Compound	Symmetry	Theory	Effective density of states in the valence band at 300 K [cm^-3]	Energy separation to the next valence band of the same spin [eV]	Separation of the valence-band edges of the two spin channels [eV]
CsRbO4	C2/m, #12	r²SCAN	1.6e+20	0.05	0.58
Ti4Ni15O24	P-3m1, #164	r²SCAN+U	1.2e+20	0.00	0.27
VZnTeO6	C2/c, #15	r²SCAN	6.4e+20	0.00	1.51
Mn3OF5	P-1, #2	r²SCAN+U	1.7e+20	0.12	0.26